First-principles data

r2SCAN predicts that Y2Sc2Te2Se3S2 (P-1) has a total spin moment of 0.00 μB/formula unit.
r2SCAN predicts that La2Ni7Al3 (No. 10) has a total magnetic moment per formula unit of 0.00 μB.
r²SCAN+rVV10 gives MgZnAsF (No. 63) a total spin moment of 0.00 μB per formula unit.
optPBE-vdW predicts that Pt8NiAg (No. 10) (remark: another spin order may be lower) has a net moment m per formula unit of 1.51 μ_B.
r2SCAN gives ErMo2Ga4 (No. 139) (remark: 4f moments left out) a magnetic moment of 0.00 μB/formula unit.
r2SCAN predicts that Ti2RhGa3 (No. 194) has a total spin moment of 0.00 μB per formula unit.
r2SCAN gives Pd3SnO6 (Cmmm) a total magnetic moment of 0.00 μB/formula unit.
r²SCAN+U gives FeMoO4 (iron(II) molybdate) (No. 18) a total magnetic moment per formula unit of 0.00 μB.
r²SCAN+rVV10 gives CuTi2SbO6 (No. 2) a net magnetic moment of 0.00 μB/formula unit.
r²SCAN+rVV10 predicts that C16H12MnN2O4 (No. 2) has a total spin moment of 0.00 μB per formula unit.
optB86b-vdW gives SiTe2 (silicon ditelluride) (No. 166) a net moment per formula unit of 0.00 μB.
r2SCAN gives BaW2O6 (No. 63) a total magnetic moment per formula unit of 0.00 μB.